Calculated properties

Q: What does r2SCAN+rVV10 give for amorphous Ge35Sn12S53 (remark: a learned potential made the glass)?
A: The ε_∞ is 9.11 and the static dielectric constant is 18.6.

Task: estimate the r2SCAN+rVV10 result for non-crystalline zinc indium tin oxide (Zn0.5In0.39Sn0.11O1.305) (remark: a learned potential made the glass).
Answer: ε_∞ 4.40 and static dielectric constant 14.0

Task: estimate the r2SCAN+rVV10 result for non-crystalline Zn0.64Ga0.36Ox (remark: a learned potential made the glass).
Answer: ε_∞ 3.92 and static dielectric constant 13.5

Task: estimate the r2SCAN+rVV10 result for non-crystalline Si-Y-Al-O-N (cation ratio Si:Y:Al = 85:9:6, N/(N+O) = 0.37) (remark: a learned potential made the glass).
Answer: ε_∞ 3.08 and static dielectric constant 6.92

Task: estimate the r2SCAN+rVV10 result for non-crystalline AlBOx (Al:B = 51:49) (remark: a learned potential made the glass).
Answer: ε_∞ 2.48 and static dielectric constant 6.09

Q: What does r2SCAN+rVV10 give for non-crystalline Zr0.56Ba0.44Ox (remark: a learned potential made the glass)?
A: The ε_∞ is 3.86 and the static dielectric constant is 18.0.

Task: estimate the r2SCAN+rVV10 result for non-crystalline Ge–Sb–Se (25 at.% Ge, 20 at.% Sb and 55 at.% Se) (remark: a learned potential made the glass).
Answer: ε_∞ 9.80 and static dielectric constant 18.9

Q: What does r2SCAN+rVV10 give for non-crystalline Sn–Ge–Se (15 at.% Sn, 21 at.% Ge and 64 at.% Se) (remark: a learned potential made the glass)?
A: The ε_∞ is 7.91 and the static dielectric constant is 14.4.